compound & symmetry & method & nanoparticle formation energy ΔE$_f$ at a size of 5 nm, using slab models relaxed only with a machine-learned interatomic potential [eV per atom] \\
\hline
SrWO$_4$ & Cmc2$_1$, #36 & r2SCAN, with faces that a learned potential relaxed and DFT didn't & -2.703 \\
C14 ZrAl$_2$ & P6$_3$/mmc, #194 & r2SCAN, with faces that a learned potential relaxed and DFT didn't & -0.354 \\